{"compound": "Hf3Si2 on Si(111), with segregated Ge", "method": "r²SCAN with HSE06 band edges", "remark": "this method failed its lab check", "electron barrier [eV]": 0.40, "hole barrier [eV]": 0.72}
{"compound": "P4/mmm Sr2Nb5O9(001) on Cmc21 Si2N2O(010)", "method": "r²SCAN+rVV10 with HSE06 band edges", "remark": "this method failed a lab check: a barrier's change between two metals on one substrate", "electron barrier [eV]": 2.56, "hole barrier [eV]": 4.09}
{"compound": "P63/mmc C(0001) on Fm-3m K2O(111)", "method": "r²SCAN+rVV10 with HSE06 band edges", "remark": "this method failed a lab check: a barrier's change between two metals on one substrate", "electron barrier [eV]": 2.52, "hole barrier [eV]": 0.692}
{"compound": "interface between Ca and AlGaN2(0001)", "method": "r²SCAN with HSE06 band edges", "remark": "this method failed its lab check", "electron barrier [eV]": -0.19, "hole barrier [eV]": 4.38}
{"compound": "interface between HfOs and ZnO(0001)", "method": "r²SCAN with HSE06 band edges", "remark": "this method failed its lab check", "electron barrier [eV]": -0.47, "hole barrier [eV]": 2.97}
{"compound": "I4/mmm TiAl3(112) on Pnma LaBO3(100)", "method": "r²SCAN+rVV10 with HSE06 band edges", "remark": "this method failed a lab check: a barrier's change between two metals on one substrate", "electron barrier [eV]": 2.20, "hole barrier [eV]": 4.53}